DFT results

- Ag5ScF8 (C2): r2SCAN (remark: signs depend on the cell's orientation) second harmonic generation (SHG) coefficient d16 -4.25 pm/V, second harmonic generation (SHG) coefficient d22 -2.58 pm/V, second harmonic generation (SHG) coefficient d23 -1.03 pm/V, second harmonic generation (SHG) coefficient d14 0.56 pm/V
- ZnBeTe2 (Pmc21): r2SCAN (remark: signs depend on the cell's orientation) second harmonic generation (SHG) coefficient d33 33.7 pm/V, second harmonic generation (SHG) coefficient d32 -11.5 pm/V, second harmonic generation (SHG) coefficient d31 -10.0 pm/V
- GaPOS3 (P1): r2SCAN (remark: signs depend on the cell's orientation) second harmonic generation (SHG) coefficient d13 -2.82 pm/V, second harmonic generation (SHG) coefficient d11 -2.15 pm/V, second harmonic generation (SHG) coefficient d16 0.56 pm/V, second harmonic generation (SHG) coefficient d33 0.46 pm/V
- CaBiO3 (R3): r2SCAN (remark: signs depend on the cell's orientation) second harmonic generation (SHG) coefficient d22 13.0 pm/V, second harmonic generation (SHG) coefficient d33 -8.79 pm/V, second harmonic generation (SHG) coefficient d11 -2.06 pm/V, second harmonic generation (SHG) coefficient d31 -1.66 pm/V
- BaAlSi5O2N7 (P1): r2SCAN (remark: signs depend on the cell's orientation) second harmonic generation (SHG) coefficient d16 1.63 pm/V, second harmonic generation (SHG) coefficient d22 -1.59 pm/V, second harmonic generation (SHG) coefficient d31 -1.49 pm/V, second harmonic generation (SHG) coefficient d23 1.17 pm/V, second harmonic generation (SHG) coefficient d11 1.10 pm/V, second harmonic generation (SHG) coefficient d33 0.96 pm/V
- KVO2(SO4) (P212121): r2SCAN (remark: signs depend on the cell's orientation) second harmonic generation (SHG) coefficient d14 -0.80 pm/V
- melilite-type Ca2BeSi2O7: r2SCAN (remark: signs depend on the cell's orientation) second harmonic generation (SHG) coefficient d14 -0.09 pm/V
- La3AgSiS7 (P63): r2SCAN (remark: signs depend on the cell's orientation) second harmonic generation (SHG) coefficient d31 2.38 pm/V, second harmonic generation (SHG) coefficient d33 0.76 pm/V
- dehydrated K-natrolite (K2Al2Si3O10): r2SCAN (remark: signs depend on the cell's orientation) second harmonic generation (SHG) coefficient d33 -0.14 pm/V, second harmonic generation (SHG) coefficient d31 0.07 pm/V, second harmonic generation (SHG) coefficient d32 0.02 pm/V
- ordered Mg0.5Cd0.5Se0.5S0.5 (R3m): r2SCAN (remark: signs depend on the cell's orientation) second harmonic generation (SHG) coefficient d33 -12.0 pm/V, second harmonic generation (SHG) coefficient d22 7.58 pm/V, second harmonic generation (SHG) coefficient d31 2.49 pm/V
- orthorhombic La2Ti2O7 (Cmc21): r2SCAN (remark: signs depend on the cell's orientation) second harmonic generation (SHG) coefficient d33 9.21 pm/V, second harmonic generation (SHG) coefficient d31 7.05 pm/V, second harmonic generation (SHG) coefficient d32 -1.25 pm/V
- WSe2 (P-6m2): r2SCAN (remark: signs depend on the cell's orientation) second harmonic generation (SHG) coefficient d22 -16.1 pm/V
- Ba3In4O9 (R32): r2SCAN (remark: signs depend on the cell's orientation) second harmonic generation (SHG) coefficient d11 -0.42 pm/V
- BaB2S4 (Cc): r2SCAN (remark: signs depend on the cell's orientation) second harmonic generation (SHG) coefficient d12 -8.20 pm/V, second harmonic generation (SHG) coefficient d13 5.66 pm/V, second harmonic generation (SHG) coefficient d31 -5.24 pm/V, second harmonic generation (SHG) coefficient d33 4.58 pm/V, second harmonic generation (SHG) coefficient d11 3.65 pm/V, second harmonic generation (SHG) coefficient d32 -0.23 pm/V
- AgScCr2O8 (I-4m2): r2SCAN (remark: signs depend on the cell's orientation) second harmonic generation (SHG) coefficient d31 -66.1 pm/V
- Bi7Ta3O18 (P1): r2SCAN (remark: signs depend on the cell's orientation) second harmonic generation (SHG) coefficient d22 0.17 pm/V, second harmonic generation (SHG) coefficient d16 -0.14 pm/V, second harmonic generation (SHG) coefficient d23 -0.09 pm/V, second harmonic generation (SHG) coefficient d14 -0.04 pm/V
- bertrandite Be4Si2O7(OH)2: r2SCAN (remark: signs depend on the cell's orientation) second harmonic generation (SHG) coefficient d32 -0.39 pm/V, second harmonic generation (SHG) coefficient d33 -0.19 pm/V, second harmonic generation (SHG) coefficient d31 -0.12 pm/V
- NaInBr4 (P212121): r2SCAN (remark: signs depend on the cell's orientation) second harmonic generation (SHG) coefficient d14 -0.66 pm/V
- CaBi2PdO6 (R3): r2SCAN (remark: signs depend on the cell's orientation) second harmonic generation (SHG) coefficient d22 -31.2 pm/V, second harmonic generation (SHG) coefficient d11 12.2 pm/V, second harmonic generation (SHG) coefficient d33 12.2 pm/V, second harmonic generation (SHG) coefficient d31 -9.07 pm/V
- InAlS3 (Cmc21): r2SCAN (remark: signs depend on the cell's orientation) second harmonic generation (SHG) coefficient d33 9.61 pm/V, second harmonic generation (SHG) coefficient d31 -2.25 pm/V, second harmonic generation (SHG) coefficient d32 -0.50 pm/V
- AgB3O5 (Pna21): r2SCAN (remark: signs depend on the cell's orientation) second harmonic generation (SHG) coefficient d31 -1.43 pm/V, second harmonic generation (SHG) coefficient d33 -0.93 pm/V, second harmonic generation (SHG) coefficient d32 0.75 pm/V
- PbZr3O8 (I-42m): r2SCAN (remark: signs depend on the cell's orientation) second harmonic generation (SHG) coefficient d14 -1.37 pm/V
- Ag(C8H6ON4S)(PF6) (Cm): r2SCAN (remark: signs depend on the cell's orientation) second harmonic generation (SHG) coefficient d12 -27.1 pm/V, second harmonic generation (SHG) coefficient d11 -12.4 pm/V, second harmonic generation (SHG) coefficient d32 1.23 pm/V, second harmonic generation (SHG) coefficient d31 1.21 pm/V, second harmonic generation (SHG) coefficient d13 0.63 pm/V, second harmonic generation (SHG) coefficient d33 0.20 pm/V
- AgMg2AlS4 (I-42m): r2SCAN (remark: signs depend on the cell's orientation) second harmonic generation (SHG) coefficient d14 -1.54 pm/V